AgCl₄KMn (P2₁/m)
functional: r2SCAN+U+rVV10 shifted to the HSE06 gap
n_b(589 nm): 1.76
real part of the refractive index at 589 nm with the electric field 47° off the a axis: 1.78
refractive index at 589 nm at 32° to the c axis: 1.80

LaMoN₃ (P2₁/m)
functional: r2SCAN shifted to the HSE06 gap
refractive index at 589 nm at 52° to the c axis: 2.79
n_b(589 nm): 2.91
real part of the refractive index at 589 nm with the electric field 33° off the a axis: 2.95

F₅GaZn (Immm)
functional: r2SCAN shifted to the HSE06 gap
RI at 589 nm (along a): 1.46
n_b(589 nm): 1.45
n (E ∥ c, λ = 589 nm): 1.46

C₈H₁₄Cl₂N₂O₂Pd (P-1)
functional: r2SCAN+rVV10 shifted to the HSE06 gap
refractive index at 589 nm at 44° to the c axis: 1.71
refractive index at 589 nm for light polarized at 47° to b: 1.73
refractive index at 589 nm for light polarized at 43° to b: 1.79

IMnSbSe₂ (C2/m)
functional: r2SCAN+rVV10 shifted to the HSE06 gap
refractive index at 589 nm at 27° to the c axis: 3.23
refractive index at 589 nm for light polarized at 8° to b: 3.88
real part of the refractive index at 589 nm with the electric field 30° off the a axis: 3.98

SbSe₂Tl (P2₁/m)
functional: r2SCAN+rVV10 shifted to the HSE06 gap
n (λ = 589 nm, E nearly ⊥ ab): 4.19
real part of the refractive index at 589 nm with the electric field 6° off the a axis: 5.23
n_b(589 nm): 5.62

MgTiF5 (C2/c)
functional: r2SCAN+U shifted to the HSE06 gap
refractive index at 589 nm at 3° to the c axis: 1.45
n_b(589 nm): 1.48
index of refraction at 589 nm approximately perpendicular to the bc-plane: 1.50

GeS₂Sr (C2/m)
functional: r2SCAN+rVV10 shifted to the HSE06 gap
n_b(589 nm): 0.79
n (λ = 589 nm, E nearly ⊥ ab): 2.36
real part of the refractive index at 589 nm with the electric field 3° off the a axis: 2.50